At the HSE06 level, BaSr2O3 (P-3m1) shows a computed Eg (direct) of 4.15 eV.

According to HSE06, Rb₂CaPu₃O₁₂ (C2) has a computed Eg (direct) of 2.66 eV.

According to r²SCAN+U, crednerite CuMnO₂ has a computed Eg (direct) of 1.12 eV.

At the HSE06 level, strontium nitrate (Sr(NO₃)₂) (Pa3̄) shows a computed Eg (direct) of 5.88 eV.

According to HSE06, Yb3Co2H12 (P-3m1) has a computed Eg (direct) of 1.29 eV.

At the r²SCAN level, MgSnP₂O₇ (P2₁/c) shows a computed Eg (direct) of 4.22 eV and a computed Eg^SOC of 4.06 eV.

At the HSE06 level, Na₂Ge₂Se₅ (Pna2₁) shows a computed Eg (direct) of 2.43 eV and a computed Eg^SOC of 2.35 eV.

At the HSE06 level, argyrodite-type Ag₇TaS₆ (Pc) shows a computed Eg (direct) of 1.69 eV, a computed Eg^SOC of 1.68 eV and a computed minimum direct band gap with spin-orbit coupling of 1.69 eV.

At the HSE06 level, VMoO5 (Cm) shows a computed Eg (direct) of 2.46 eV. In experiments on VMoO5 (P4/n), the optical gap is 0.9 eV (direct allowed extrapolation, lower of two edges, photoacoustic spectroscopy).

According to r²SCAN+U, Eu₂Co₃O₈ (C2/m) has a computed Eg (direct) of 0.59 eV.

According to r²SCAN+U, K₆Fe₂O₅ (Cm) has a computed Eg (direct) of 2.24 eV.